Simulation summary

r2SCAN run on (GaxAg1−x)2O3 (x = 0.9585) (C2/m), statistically disordered mixed crystal finished: ⟨d_NN(Ga–O)⟩ = 1.93 Å, ⟨d_NN(Ag–O)⟩ = 2.15 Å
HSE06 run on Ca3AlGa2Si2NbO14 (C2), +1% uniaxial deformation along [100] finished: computed E_gap = 5.43 eV